Calculations on Sr2Ca2As2O [No. 139] (at T = 300 K) with r2SCAN+rVV10 yield a frequency below which heat is carried (50%) of 64 cm-1 and a frequency below which heat is carried (90%) of 217 cm-1.
With r2SCAN, we obtain for Cr5B3 [No. 140] (at T = 600 K) a frequency below which heat is carried (50%) of 153 cm-1 and a frequency below which heat is carried (90%) of 217 cm-1.
With r2SCAN, we obtain for parawollastonite (CaSiO3) [No. 14] (at T = 300 K) a frequency below which heat is carried (50%) of 66 cm-1 and a frequency below which heat is carried (90%) of 191 cm-1.
Calculations on ordered In0.5Al0.5S [No. 12] (at T = 300 K) with r2SCAN+rVV10 yield a frequency below which heat is carried (50%) of 70 cm-1 and a frequency below which heat is carried (90%) of 291 cm-1.
Calculations on RbGeIO6 [No. 149] (at T = 600 K) with r2SCAN yield a frequency below which heat is carried (50%) of 91 cm-1 and a frequency below which heat is carried (90%) of 305 cm-1.
With r2SCAN, we obtain for La3Cu3Sb4 [No. 220] (at T = 300 K) a frequency below which heat is carried (50%) of 49 cm-1 and a frequency below which heat is carried (90%) of 121 cm-1.
Calculations on weberite-type Y3TaO7 [No. 20] (at T = 300 K) with r2SCAN yield a frequency below which heat is carried (50%) of 60 cm-1 and a frequency below which heat is carried (90%) of 210 cm-1.
Calculations on MgFe2PdO6 [No. 146] (at T = 300 K) with r2SCAN+U yield a frequency below which heat is carried (50%) of 80 cm-1 and a frequency below which heat is carried (90%) of 165 cm-1.
Calculations on BaPt(AsO4)2 [No. 147] (at T = 300 K) with r2SCAN yield a frequency below which heat is carried (50%) of 47 cm-1 and a frequency below which heat is carried (90%) of 229 cm-1.
Calculations on RbPbIO6 [No. 182] (at T = 600 K) with r2SCAN yield a frequency below which heat is carried (50%) of 42 cm-1 and a frequency below which heat is carried (90%) of 138 cm-1.
Calculations on BiScS2 [No. 1] (at T = 300 K) with r2SCAN+rVV10 yield a frequency below which heat is carried (50%) of 92 cm-1 and a frequency below which heat is carried (90%) of 180 cm-1.
Calculations on Mg3Fe2O7 [No. 36] (at T = 300 K) with r2SCAN+U yield a frequency below which heat is carried (50%) of 73 cm-1 and a frequency below which heat is carried (90%) of 281 cm-1.
With r2SCAN+rVV10, we obtain for ordered Y2Te0.5Se2.5 [No. 12] (at T = 600 K) a frequency below which heat is carried (50%) of 45 cm-1 and a frequency below which heat is carried (90%) of 127 cm-1.
Calculations on Sr6TiO8 [No. 225] (at T = 300 K) with r2SCAN yield a frequency below which heat is carried (50%) of 55 cm-1 and a frequency below which heat is carried (90%) of 166 cm-1.
Calculations on V4Fe2Si5 [No. 72] (at T = 600 K) with r2SCAN yield a frequency below which heat is carried (50%) of 89 cm-1 and a frequency below which heat is carried (90%) of 255 cm-1.
With r2SCAN+rVV10, we obtain for TlHoTe2 [No. 166] (at T = 300 K) a frequency below which heat is carried (50%) of 29 cm-1 and a frequency below which heat is carried (90%) of 103 cm-1.